Simulation summary

At the r2SCAN+rVV10 level, Pu2CrNa3Te6 [C2/m, monoclinic] shows a ΔHf of -1.1 eV/atom.
At the DFT (r2SCAN) level, K2TeF6 [P31c, trigonal] shows an energy above the hull (EAH) of 0.0 meV atom⁻¹, an atomisation energy per atom of 3.69 eV/atom, a mass per unit volume of 3.61 g/cm3 and an E_form (SOC) of -2.654 eV/atom.
At the r2SCAN+rVV10 level, Sr2CaS3 [P-3m1] (at 300 K) shows a third-order anharmonic force in classically sampled thermal configurations as a percent of the harmonic force of 17, a percentage share of four-phonon interactions in the scattering of heat-conducting phonons of 7 and an off-diagonal contribution to lattice thermal conductivity in percent of 1.
At the DFT (r2SCAN) level, NiGeS [Pca2_1, orthorhombic] (remark: signs depend on the cell's orientation) shows a piezoelectric charge constant (d15) of -0.4 pC/N, a piezoelectric charge constant (d24) of -2.4 pC/N, a piezoelectric charge constant (d31) of -1.5 pC/N, a piezoelectric charge constant (d32) of 0.0 pC/N and a piezoelectric charge constant (d33) of 0.5 pC/N.
At the r2SCAN+rVV10 level, HgAg2SiTe3Se [Cm, monoclinic] shows an elastic constant C46 of -1.1 GPa.
According to r2SCAN+U, the point defect V_Co (q = 0) in RuCoSr3O6 [C2/c, monoclinic] (in the cobalt-rich limit) has a net moment change of 1 Bohr magnetons.
According to PBEsol+DMFT at 600 K with a fixed double counting, paramagnetic, PdVSi [Pnma, orthorhombic] (double counting: fixed, bands: pbesol, kelvin: 600) has a calculated paramagnetic-phase band gap from dynamical mean-field theory of 0.0 eV, a DFT+DMFT mass enhancement factor of 2.08, a Sommerfeld parameter γ per f.u. in dynamical mean-field theory (DMFT) of 13.9 mJ/(mol K²), a largest dynamically screened local magnetic moment along a single axis in the paramagnetic phase (DMFT) of 1.09 Bohr magnetons and a largest instantaneous local magnetic moment along one axis from DMFT of 2.23 Bohr magnetons.
At the revTPSS level, KAlSe2 [I4/mcm] (+2.4% biaxial strain in the (001) plane) shows a me* of 0.23 mₑ.
According to DFT (r2SCAN), Al8Mo3 [C2/m, monoclinic] (T = 300 K) has a Λ_median of heat-carrying phonons of 39 nm, a v_median of heat-carrying phonons of 4.3 km s⁻¹ and a median lifetime of the phonons responsible for heat conduction of 8.7 ps.
According to r2SCAN+rVV10, ordered Cs0.75K0.25Se [Immm, orthorhombic] has a ΔHf of -1.1 eV/atom.
According to hybrid DFT (HSE06), Ta4ReWMn2 [Pmm2] has a DOS near EF (about ±0.4 eV) of 0.345 states/eV per atom.
At the HISS level, TiRhAl6 [P4/mmm] shows a volume per atom of 15 Å3/atom.
At the DFT (r2SCAN) level, Hg2BaF8 [I422, tetragonal] shows a ⟨q_Bader⟩(Ba) of 1.77 e, a ⟨q_Bader⟩(Hg) of 1.62 e and a ⟨q_Bader⟩(F) of -0.63 e.
At the r2SCAN with HSE06 band edges level, a vanadium dopant on a Mg site in ordered Mg0.25Cd0.75O [Pmmm, orthorhombic] (remark: further charges may be stable; Its formation energy is below zero at every Fermi level, so either the crystal takes up this defect in bulk, or a competing phase that would limit it isn't listed) shows a number of unpaired spins in charge state +3 of 0.00 and a number of unpaired spins in charge state +2 of 1.
According to DFT (r2SCAN), Pd3CoFe2 [Cmmm, orthorhombic] has an interband ε2 at 3 eV of 14 and an interband ε2 at 5 eV of 6.0.
At the DFT (PBEsol) level, the (110) facet of CrMo [Fd-3m, cubic] (8.5 Å thick layer) shows an electron work function of 4.8 eV.